Computed values

formula & space group & theory & result \\
\hline
BaAl2O4 & Ama2 & MACE-MPA-0 (machine-learned potential) & unit-cell volume (28 atoms) 432.7 Å³ \\
cubic Hf1 O6 Pb2 Ti1 & Fm$\bar{3}$m & DFT (LDA) & unit cell volume 505.0 Å³; number of formula units Z 4 \\
orthorhombic Ag1 As1 Mo1 O6 & Pca2$_{1}$ & r²SCANh & unit-cell volume (72 atoms) 998.6 Å³ \\
tetragonal Ag1 Al4 Ga1 S8 & P$\bar{4}$2m & DFT-r2SCAN & cell volume (14 atoms) 303.9 Å³ \\